Simulation summary

Pt2SbTe in R3m, rhombohedral | r2SCAN+rVV10 | interband ε2 at 0.5 eV: 68 | interband ε2 at 0.75 eV: 47 | interband ε2 at 1 eV: 36 | interband ε2 at 1.25 eV: 31 | interband ε2 at 1.5 eV: 27 | interband ε2 at 2 eV: 18
Sc5InAl4 in P4/mmm | r²SCAN | interband ε2 at 3 eV: 13 | interband ε2 at 5 eV: 6.5
SrAgZn in Pnma, orthorhombic | r²SCAN | interband ε2 at 3 eV: 4.8 | interband ε2 at 5 eV: 3.1
Ba2Sr2Zn3 in R-3m, rhombohedral | r²SCAN | interband ε2 at 0.5 eV: 75 | interband ε2 at 0.75 eV: 43 | interband ε2 at 1 eV: 26 | interband ε2 at 1.25 eV: 17 | interband ε2 at 1.5 eV: 12 | interband ε2 at 2 eV: 9.6